Computed values

Cr2GaMnTe6 (space group R3) by r2SCAN+rVV10 → Fermi-level DOS including spin-orbit effects 0.24 per eV per atom
Hf6W3Mo2Re6Zn (space group C2) by r2SCAN meta-GGA → bulk elastic modulus 237 GPa
γ-MnP4 by r2SCAN meta-GGA → C44 97.6 GPa, C55 113 GPa, C66 172 GPa, C15 -18.3 GPa, C25 16.1 GPa, C35 -17.7 GPa
hcp Fe by r2SCAN meta-GGA → Fe 3d orbital occupancy per atom 6.7, barycentre of the filled part of the Fe 3d band referenced to the Fermi energy -2.67 eV